When YFeC2 [Amm2] is calculated with HSE03 (remark: doubtful), the unit cell volume (Z = 2) is 100.2 Å³.